DFT results

At the vdW-DF3-opt2 level, MoOCl4 (I4) shows a unit cell volume of 271.1 Å³ and a number of atoms in the cell of 12.
According to DFT-r2SCAN, Sr<sub>5</sub>Al<sub>5</sub>Bi (P-6m2, hexagonal) has a unit cell volume of 321.3 Å³, a number of atoms in the cell of 11 and a volume per atom of 29.21 Å³.
At the DFT-r2SCAN level, LaRu<sub>2</sub>Zn<sub>2</sub>C (P4/mmm, tetragonal) shows a unit cell volume of 94.81 Å³, a number of formula units Z of 1 and a volume per atom of 15.80 Å³.
According to DFT-HSE06, Tl<sub>2</sub>MgSiS<sub>4</sub> (I-42m, tetragonal) has a unit cell volume (Z = 2) of 392.0 Å³.
According to DFT-PBEsol, CsKO<sub>2</sub> (C2/c, monoclinic) has a unit cell volume (16 atoms) of 356.2 Å³.
According to DFT-r2SCAN, Nb<sub>3</sub>Ni<sub>2</sub>Pt<sub>3</sub> (Immm, orthorhombic) has a unit cell volume of 237.0 Å³, a number of atoms in the cell of 16 and a volume per atom of 14.81 Å³.
According to r2SCAN+U, Ca4Ni5Te3O18 (C2/c) has a unit cell volume of 1460 Å³ and a number of atoms in the cell of 120.
According to EAM (force field), Zr<sub>3</sub>Fe<sub>2</sub>Au (P4/mmm, tetragonal) has a unit cell volume of 105.5 Å³ and a number of atoms in the cell of 6.
According to DFT-PBEsol, SrRuO<sub>4</sub>F (C2/m, monoclinic) has a unit cell volume of 536.9 Å³ and a number of formula units Z of 4.
According to MACE-MPA-0+D3(BJ) (machine-learned potential), In<sub>3</sub>GaO<sub>6</sub> (R3, rhombohedral) has a unit cell volume (hexagonal axes, 30 atoms) of 363.4 Å³.
At the PET-OMat-S (machine-learned potential) level, SrGaGeH (P3m1, trigonal) shows a unit cell volume of 78.28 Å³, a number of formula units Z of 1 and a volume per atom of 19.57 Å³.
According to AM05, BaSr<sub>2</sub>Sn<sub>3</sub>O<sub>9</sub> (P4/mmm, tetragonal) has a unit cell volume (Z = 1) of 208.9 Å³ and a volume per atom of 13.92 Å³.
At the DFT-PBEsol level, Sc<sub>2</sub>HfPt<sub>2</sub> (P-3m1, trigonal) shows a unit cell volume (5 atoms) of 100.1 Å³.
At the DFT-r2SCAN level, Zr2AuAl3 (R-3m) shows a unit cell volume (hexagonal axes) of 318.2 Å³ and a number of formula units Z of 3.
According to DFT-PBEsol, Ba<sub>2</sub>Ag<sub>2</sub>HfSe<sub>4</sub>S (Cm, monoclinic) has a unit cell volume (20 atoms) of 502.1 Å³.
At the DFT-HSE06 level, RhAs (Pnma, orthorhombic) shows a unit cell volume (Z = 4) of 122.2 Å³ and a volume per atom of 15.27 Å³.
At the DFT-r2SCAN level, C15b ZrCu<sub>5</sub> shows a unit cell volume (Z = 4) of 317.8 Å³.
At the DFT-r2SCAN level, Ni<sub>9</sub>Pt<sub>7</sub> (R-3m, rhombohedral) shows a unit cell volume (hexagonal axes) of 627.4 Å³ and a number of formula units Z of 3.
According to DFT-HSE06, TlMgRhI<sub>6</sub> (P312, trigonal) has a unit cell volume (Z = 1) of 354.3 Å³.
According to DFT-PBEsol, BaSrCrTaO<sub>6</sub> (F-43m, cubic) (remark: not the ground state) has a unit cell volume of 497.3 Å³, a number of atoms in the cell of 40 and a volume per atom of 12.43 Å³.
At the DFT-r2SCAN level, YIrSn (P-62m, hexagonal) shows a unit cell volume of 189.9 Å³ and a number of atoms in the cell of 9.
At the PET-OMat-S (machine-learned potential) level, SnSi2O6 (C222) shows a unit cell volume (Z = 2) of 297.1 Å³ and a volume per atom of 16.51 Å³.
According to PET-OMAD-S (machine-learned potential), WNbAlN<sub>3</sub> (P-6, hexagonal) has a unit cell volume (6 atoms) of 63.72 Å³.
According to TM, TeS (P63/mmc) has a unit cell volume of 87.21 Å³, a number of formula units Z of 2 and a volume per atom of 21.80 Å³.